Q: What does r2SCAN+rVV10 give for SiP4H8 (P21/c)?
A: The conventional cell volume (Z = 4) is 755.6 Å³ and the volume per atom is 14.53 Å³.

Task: estimate the HSE result for Ga2GeO5 (Cmcm).
Answer: conventional cell volume 341.5 Å³ and number of atoms in the cell 32

Q: What does r2SCAN+rVV10 give for Zr4C3O (Cmmm)?
A: The conventional cell volume (16 atoms) is 204.1 Å³.

Q: What does r²SCAN give for WTiTa2O8 (Cm)?
A: The conventional cell volume (24 atoms) is 306.2 Å³.

Task: estimate the r²SCAN result for Ti6Al2O (P-3m1).
Answer: conventional cell volume (9 atoms) 135.4 Å³

Task: estimate the HSE result for andalusite-type Al2GeO5.
Answer: conventional cell volume 361.6 Å³ and number of formula units Z 4

Q: What does GGA-PBEsol give for Nb2Rh2AsP (P21/m)?
A: The conventional cell volume is 174.4 Å³ and the number of formula units Z is 2.

Q: What does EAM (force field) give for Ti2W5 (C2/m)?
A: The conventional cell volume is 228.2 Å³ and the number of formula units Z is 2.

Q: What does GGA-PBEsol give for B2 ZnCu?
A: The conventional cell volume is 24.59 Å³ and the number of atoms in the cell is 2.

Q: What does r2SCAN+D3(BJ)-ATM give for Sc2BiTe (C2/m)?
A: The conventional cell volume (8 atoms) is 207.5 Å³.

Q: What does GGA-PBEsol give for CdSnZn2Te4 (C2/m)?
A: The conventional cell volume is 408.3 Å³ and the number of formula units Z is 2.

Q: What does PET-MAD-S 1.6 (machine-learned potential) give for Na2LiRhH6 (P-3m1)?
A: The conventional cell volume (Z = 1) is 114.7 Å³.